[optB88-vdW] cubic SrF2 (Fm-3m): ΔHf = -4.19 eV/atom; vs measured: formation enthalpy = -1217 kJ/mol, or -4.204 eV/atom (fluorite)